First-principles data

Q: What does DFT (PBEsol) give for WNbSi₄ [P4/mmm, tetragonal]?
A: The lowest zone-center optical phonon frequency (negative if imaginary) is 165.4 cm⁻¹, the direction-averaged CLTE at 300 K is 6.809 ×10⁻⁶ K⁻¹, the linear thermal expansivity normal to the c-axis at 300 K is 6.703 ×10⁻⁶ K⁻¹, the linear thermal expansivity along c at 300 K is 7.021 ×10⁻⁶ K⁻¹, the Grüneisen parameter at 300 K is 1.622 and the heat capacity Cp at 300 K is 131.58 J/(mol K).

Q: What does DFT (PBEsol) give for InBP₂ [P4̄m2, tetragonal]?
A: The lowest zone-center optical phonon frequency (negative if imaginary) is 114.7 cm⁻¹, the direction-averaged CLTE at 300 K is 3.997 ×10⁻⁶ K⁻¹, the Grüneisen parameter at 300 K is 0.626, the heat capacity Cp at 300 K is 80.80 J/(mol K) and the S at 298.15 K is 89.84 J/(mol K).

Q: What does DFT (PBEsol) give for Li₂AuGa [F4̄3m, cubic]?
A: The lowest zone-center optical phonon frequency (negative if imaginary) is 134.1 cm⁻¹, the direction-averaged CLTE at 300 K is 21.17 ×10⁻⁶ K⁻¹, the Grüneisen parameter at 300 K is 1.731, the heat capacity Cp at 300 K is 92.56 J/(mol K) and the S at 298.15 K is 124.40 J/(mol K).

Q: What does PET-OMAD-S (machine-learned potential) give for TaP2 [C2/m]?
A: The lowest zone-center optical phonon frequency (negative if imaginary) is 131.9 cm⁻¹, the direction-averaged CLTE at 300 K is 4.689 ×10⁻⁶ K⁻¹, the Grüneisen parameter at 300 K is 0.965, the heat capacity Cp at 300 K is 65.37 J/(mol K) and the S at 298.15 K is 70.59 J/(mol K).

Task: estimate the DFT (PBEsol) result for NbRuSb half-Heusler.
Answer: lowest zone-center optical phonon frequency (negative if imaginary) 189.0 cm⁻¹, direction-averaged CLTE at 300 K 5.875 ×10⁻⁶ K⁻¹, Grüneisen parameter at 300 K 1.626, heat capacity Cp at 300 K 70.41 J/(mol K) and S at 298.15 K 91.20 J/(mol K)

Q: What does DFT (PBEsol) give for defect chalcopyrite HgAl₂Te₄?
A: The lowest zone-center optical phonon frequency (negative if imaginary) is 41.98 cm⁻¹, the direction-averaged CLTE at 300 K is 8.806 ×10⁻⁶ K⁻¹, the Grüneisen parameter at 300 K is 0.648, the heat capacity Cp at 300 K is 165.76 J/(mol K) and the S at 298.15 K is 294.91 J/(mol K).

Q: What does DFT (PBEsol) give for geikielite (MgTiO₃) [R3̄, rhombohedral]?
A: The lowest zone-center optical phonon frequency (negative if imaginary) is 223.6 cm⁻¹, the direction-averaged CLTE at 300 K is 8.062 ×10⁻⁶ K⁻¹, the Grüneisen parameter at 300 K is 1.390, the heat capacity Cp at 300 K is 92.90 J/(mol K) and the S at 298.15 K is 75.10 J/(mol K).
As measured, it has a linear thermal expansion coefficient of 9.2 10⁻⁶/K (313 to 673 K, commercial dielectric ceramic grade), a heat capacity of 91.88 J/(mol K) (298 K) and a standard entropy of 74.52 J/(mol K) (298 K).

Task: estimate the DFT (PBEsol) result for Al₃NAs₂ [I4̄m2, tetragonal].
Answer: lowest zone-center optical phonon frequency (negative if imaginary) 78.59 cm⁻¹, direction-averaged CLTE at 300 K 4.786 ×10⁻⁶ K⁻¹, Grüneisen parameter at 300 K 0.680, heat capacity Cp at 300 K 125.76 J/(mol K) and S at 298.15 K 139.56 J/(mol K)

Task: estimate the PET-OMAD-S (machine-learned potential) result for MoWC₂ [P3̄m1, trigonal].
Answer: lowest zone-center optical phonon frequency (negative if imaginary) 165.5 cm⁻¹, direction-averaged CLTE at 300 K 5.172 ×10⁻⁶ K⁻¹, linear thermal expansivity normal to the c-axis at 300 K 6.653 ×10⁻⁶ K⁻¹, linear thermal expansivity along c at 300 K 2.209 ×10⁻⁶ K⁻¹, Grüneisen parameter at 300 K 1.876 and heat capacity Cp at 300 K 73.64 J/(mol K)

Task: estimate the DFT (PBEsol) result for NbAs₂ [C2/m, monoclinic].
Answer: lowest zone-center optical phonon frequency (negative if imaginary) 131.6 cm⁻¹, direction-averaged CLTE at 300 K 6.861 ×10⁻⁶ K⁻¹, Grüneisen parameter at 300 K 1.314, heat capacity Cp at 300 K 69.72 J/(mol K) and S at 298.15 K 85.56 J/(mol K)

Q: What does DFT (PBEsol) give for tetragonal PtS?
A: The lowest zone-center optical phonon frequency (negative if imaginary) is 107.3 cm⁻¹, the direction-averaged CLTE at 300 K is 3.499 ×10⁻⁶ K⁻¹, the linear thermal expansivity normal to the c-axis at 300 K is 2.448 ×10⁻⁶ K⁻¹, the linear thermal expansivity along c at 300 K is 5.600 ×10⁻⁶ K⁻¹, the Grüneisen parameter at 300 K is 0.744 and the heat capacity Cp at 300 K is 43.18 J/(mol K).
Experimentally, PtS (P42/mmc) has a heat capacity of 43.4 J/(mol K) (298.15 K).

Q: What does PET-OMAD-S (machine-learned potential) give for InGaN₂ [R3m, rhombohedral]?
A: The lowest zone-center optical phonon frequency (negative if imaginary) is 101.3 cm⁻¹, the direction-averaged CLTE at 300 K is 4.567 ×10⁻⁶ K⁻¹, the linear thermal expansivity normal to the c-axis at 300 K is 4.969 ×10⁻⁶ K⁻¹, the linear thermal expansivity along c at 300 K is 3.764 ×10⁻⁶ K⁻¹, the Grüneisen parameter at 300 K is 0.866 and the heat capacity Cp at 300 K is 76.00 J/(mol K).

Task: estimate the DFT (PBEsol) result for LiIrAl₂ [Fm3̄m, cubic].
Answer: lowest zone-center optical phonon frequency (negative if imaginary) 210.8 cm⁻¹, direction-averaged CLTE at 300 K 10.18 ×10⁻⁶ K⁻¹, Grüneisen parameter at 300 K 1.667, heat capacity Cp at 300 K 87.88 J/(mol K) and S at 298.15 K 98.72 J/(mol K)

Task: estimate the DFT (PBEsol) result for CSi₅ [I4̄m2, tetragonal].
Answer: lowest zone-center optical phonon frequency (negative if imaginary) 118.7 cm⁻¹, direction-averaged CLTE at 300 K 1.273 ×10⁻⁶ K⁻¹, Grüneisen parameter at 300 K 0.226, heat capacity Cp at 300 K 114.00 J/(mol K) and S at 298.15 K 108.12 J/(mol K)

Task: estimate the DFT (PBEsol) result for CuAl [P6̄m2, hexagonal].
Answer: lowest zone-center optical phonon frequency (negative if imaginary) 179.8 cm⁻¹, direction-averaged CLTE at 300 K 16.99 ×10⁻⁶ K⁻¹, linear thermal expansivity normal to the c-axis at 300 K 21.24 ×10⁻⁶ K⁻¹, linear thermal expansivity along c at 300 K 8.503 ×10⁻⁶ K⁻¹, Grüneisen parameter at 300 K 2.133 and heat capacity Cp at 300 K 47.48 J/(mol K)
As measured, CuAl (body-centred orthorhombic) has a linear thermal expansion coefficient of 11.9 10⁻⁶/K. As measured, CuAl (C2/m) has a heat capacity of 48.2 J/(mol K) (298 K).

Task: estimate the DFT (PBEsol) result for MgBNi3 [Pm-3m].
Answer: lowest zone-center optical phonon frequency (negative if imaginary) 82.23 cm⁻¹, direction-averaged CLTE at 300 K 9.521 ×10⁻⁶ K⁻¹, Grüneisen parameter at 300 K 1.503, heat capacity Cp at 300 K 107.35 J/(mol K) and S at 298.15 K 134.85 J/(mol K)